Simulation summary

Compound, Symmetry, Theory, Remark, Result
CsCdAs, P4/nmm, PET-OMAD-S (machine-learned potential), -, elastic constant C44 10.23 GPa; Poisson's ratio (Hill average) 0.228; longitudinal speed of sound in a polycrystal 2.550 km/s; transverse speed of sound in a polycrystal 1.514 km/s; elastic Debye temperature 159.7 K
AuCu2Zn, I4/mmm, PET-MAD-S 1.6 (machine-learned potential), -, elastic constant C44 54.68 GPa; Poisson's ratio (Hill average) 0.351; longitudinal speed of sound in a polycrystal 3.919 km/s; transverse speed of sound in a polycrystal 1.877 km/s; elastic Debye temperature 263.4 K
Ni3InAl2, "P4/mmm, No. 123", PET-OMat-S (machine-learned potential), -, elastic constant C44 80.07 GPa; Poisson's ratio (Hill average) 0.303; longitudinal speed of sound in a polycrystal 5.537 km/s; transverse speed of sound in a polycrystal 2.942 km/s; elastic Debye temperature 414.2 K
BaNi2Pb2O7, "I4/mmm, No. 139", SevenNet-0 (machine-learned potential), not the ground state, elastic constant C44 42.48 GPa; Poisson's ratio (Hill average) 0.322; longitudinal speed of sound in a polycrystal 5.024 km/s; transverse speed of sound in a polycrystal 2.576 km/s; elastic Debye temperature 357.3 K
Ca3Mg3In2Ga, "P-62m, No. 189", PET-OMAD-S (machine-learned potential), -, elastic constant C44 37.04 GPa; Poisson's ratio (Hill average) 0.284; longitudinal speed of sound in a polycrystal 4.095 km/s; transverse speed of sound in a polycrystal 2.248 km/s; elastic Debye temperature 253.4 K
Hg5Se4Te, P3m1, Stillinger-Weber (force field), -, elastic constant C44 15.93 GPa; Poisson's ratio (Hill average) 0.343; longitudinal speed of sound in a polycrystal 2.946 km/s; transverse speed of sound in a polycrystal 1.441 km/s; elastic Debye temperature 156.5 K
ordered In0.8Ga0.2P0.2Sb0.8, "R3m, No. 160", SevenNet-l3i5 (machine-learned potential), -, elastic constant C44 13.19 GPa; Poisson's ratio (Hill average) 0.338; Vickers hardness (empirical estimate) 2.122 GPa; longitudinal speed of sound in a polycrystal 3.315 km/s; transverse speed of sound in a polycrystal 1.642 km/s; elastic Debye temperature 170.4 K
Ti2WCu, P4/mmm, PET-OMat-S (machine-learned potential), -, elastic constant C44 44.45 GPa; Poisson's ratio (Hill average) 0.358; longitudinal speed of sound in a polycrystal 4.684 km/s; transverse speed of sound in a polycrystal 2.202 km/s; elastic Debye temperature 296.4 K
SnGe4Si, P3m1, PET-OMAD-S (machine-learned potential), -, elastic constant C44 27.23 GPa; Poisson's ratio (Hill average) 0.278; Vickers hardness (empirical estimate) 4.832 GPa; longitudinal speed of sound in a polycrystal 4.548 km/s; transverse speed of sound in a polycrystal 2.524 km/s; elastic Debye temperature 289.8 K
ordered ZnS0.5Te0.5, "I-42d, No. 122", PET-MAD-S 1.6+D3(BJ) (machine-learned potential), -, elastic constant C44 39.54 GPa; Poisson's ratio (Hill average) 0.300; longitudinal speed of sound in a polycrystal 4.372 km/s; transverse speed of sound in a polycrystal 2.337 km/s; elastic Debye temperature 272.3 K